Computed values

With r²SCAN, we obtain for RhZn (Pm-3m) an averaged Rh self-IFC of 155 N/m and an averaged Zn self-IFC of 145 N/m.
Calculations on KHBr2 (I4/mcm) with HLE17 (remark: doubtful) yield a hole conductivity effective mass (directional harmonic mean) of 1.419 m_0.
Calculations on Fe3Sc5O12 (P-6m2) with r²SCAN yield a bulk modulus B of 187 GPa.
Calculations on In3Ga3AsN5 (Pm) with r2SCAN+D3(BJ) yield an average electron effective mass of 0.08 m_0.
With r²SCAN, we obtain for YAl2Sn (P4/mmm) a Sn 5p electron count per atom (filled states) of 2.6 and an occupied Sn 5p band centre relative to E_F of -3.55 eV.
Calculations on Mn4N3 (I4/mmm) with r²SCAN yield a largest local moment of 3.34 Bohr magnetons, a net magnetization of 0.12 T, an abs((N_↑ − N_↓)/(N_↑ + N_↓)) at E_F of 47 % and an energy of the lowest non-ferromagnetic order relative to the ferromagnetic state of -201 meV per magnetic atom.
With r2SCAN+rVV10, we obtain for ZnAl2O4(001) covered by Pd(001) (remark: this method failed a lab check: a work of adhesion's change between two substrates) a work of interfacial separation per unit area of 1.15 J m⁻², an adhesion energy W_ad (capped at twice the metal's surface energy) of 1.15 J m⁻² and a Young–Dupré contact angle of 117 degrees.
With r²SCAN, we obtain for La2YMg (Imm2) a cell volume per atom of 33.4 Å^3/atom.
With HSE06, we obtain for the (001) surface of Sr2GdRuO6 (P21/c) (ending in O over 2 Sr, from the bulk band edges) a CBM depth below vacuum of 2.25 eV.
Calculations on Rb2US4 (I4/mmm) with r2SCAN+rVV10 shifted to the HSE06 gap yield a calculated energy difference ΔE (absorption onset minus band gap) of 0.12 eV, a photon energy at which the direct absorption coefficient reaches 10 μm⁻¹ of 1.59 eV and a theoretical maximum power conversion efficiency of a 0.5 μm thick solar cell from direct absorption of 29.1 %.
With r²SCAN, we obtain for ScAuIn2 (P4/mmm) a formation energy from the elements of -0.51 eV atom⁻¹.
Calculations on La3Bi2S (P-3m1) with r2SCAN+rVV10 yield a 450 nm reflectance of 35 %, a 550 nm reflectance of 36 %, a 633 nm reflectance of 35 % and a 650 nm reflectance of 35 %.
Calculations on C10H16O2 (Cc) with r2SCAN+rVV10 yield an energy above the hull (EAH) of 105 meV/atom, a crystal binding energy relative to isolated atoms of 4.55 eV atom⁻¹ and a crystallographic density D_x of 1.33 g/cm³.
Calculations on a Ba_Si center in a-O66.67Si33.33 (mean over sites) with r²SCAN (remark: the same calculation in HSE06 failed its lab check; a learned potential made the glass) yield an E(0/−) - E_VBM of 2.81 eV, an E(−/2−) - E_VBM of 3.37 eV and an E(0/2−) - E_VBM of 3.09 eV.
Calculations on Sr2Cd3O5 (Immm) with r²SCAN yield an electronic density of states near the Fermi level (within about 0.2 eV) of 0.056 states/eV per atom.
With r²SCAN, we obtain for Sr2CoO2Cl2 (I4/mmm) a cell volume per atom of 17.7 Å^3/atom.
With r²SCAN, we obtain for FeAsP (Pmn21) a Fe 3d electron count per atom (filled states) of 7.0, an occupied Fe 3d band centre relative to the VBM of -1.50 eV, an As 4s electron count per atom (filled states) of 1.7, an occupied As 4s band centre relative to the VBM of -10.83 eV, an As 4p electron count per atom (filled states) of 3.4 and an occupied As 4p band centre relative to the VBM of -3.62 eV.
With spin-polarised G₀W₀@HSE06, we obtain for MgNi4O8 (R-3m) an E(lowest unoccupied d) − E_CBM (G₀W₀/HSE06) of 0.00 eV.
With r²SCAN, we obtain for LaPt4ZnAl2 (R-3m) an imaginary part of the dielectric constant due to interband transitions at 0.5 eV of 37, an imaginary part of the dielectric constant due to interband transitions at 0.75 eV of 42, an imaginary part of the dielectric constant due to interband transitions at 1 eV of 47, an imaginary part of the dielectric constant due to interband transitions at 1.25 eV of 33, an imaginary part of the dielectric constant due to interband transitions at 1.5 eV of 33 and an imaginary part of the dielectric constant due to interband transitions at 2 eV of 21.
Calculations on TlSrNpBr6 (P-31c) with r2SCAN+U yield a magnetization M of 0.44 μ_B/atom.
Calculations on K3Ac2InS6 (C2/m) with r2SCAN+rVV10 yield a hole eff. mass (4° from a) of 3.5 m_0, a m_h* along b of 3.6 m_0 and a hole mass 4° off the ab-plane normal of 7.7 m_0.
Calculations on hexagonal antiperovskite Ba3SbN with r2SCAN+SOC (remark: The undoped crystal's own electrons and holes change the coefficient by 10 μV/K or more up to 10¹⁸ per cm³ at 900 K, and the second set's often at heavier doping and lower temperature too. Those values hang on the gap, and on giving electrons and holes the same relaxation time. r2SCAN usually makes a gap too narrow. HSE06 gives these bands a gap of 1.30 eV) yield an intrinsic S at T = 600 K (DOS scattering model) of 517 uV/K and an intrinsic S at T = 900 K (DOS scattering model) of 305 uV/K.
With r2SCAN+rVV10, we obtain for Sr6Sb3O2 (I4/mmm) an imaginary part of the dielectric constant due to interband transitions at 0.5 eV of 19, an imaginary part of the dielectric constant due to interband transitions at 0.75 eV of 5.7, an imaginary part of the dielectric constant due to interband transitions at 1 eV of 1.7, an imaginary part of the dielectric constant due to interband transitions at 1.25 eV of 0.48, an imaginary part of the dielectric constant due to interband transitions at 1.5 eV of 0.33 and an imaginary part of the dielectric constant due to interband transitions at 2 eV of 0.47.
With r²SCAN, we obtain for Zr2RuPtSb2 (I-42d) (at 300 K) a median heat-carrier MFP of 73 nm, a median phonon group velocity (heat-carrying modes) of 2.5 km s⁻¹ and a median relaxation time of heat-carrying phonons of 27 ps.